Computed values

Y8CoGa2 in C2/m by r²SCAN → avg. spin mag. moment per Co integration sphere 1.49 μ_B